First-principles data

With r²SCAN, we obtain for Co₂Ti₃Al₃ (P4/mmm, tetragonal) a unit-cell volume of 112.2 Å³, a number of formula units Z of 1 and a volume per atom of 14.03 Å³.

Calculations on La₂Pd₅PtSi (Cm, monoclinic) with r²SCAN yield a unit-cell volume of 336.9 Å³, a number of formula units Z of 2 and a volume per atom of 18.72 Å³.

With r²SCAN, we obtain for BaNiUS₄ (P1̄, triclinic) a unit-cell volume of 327.9 Å³ and a number of atoms in the cell of 14.

Calculations on layered perovskite Sr2RuO4 (I4/mmm) with r²SCAN yield a unit-cell volume (Z = 2) of 192.1 Å³ and a volume per atom of 13.72 Å³.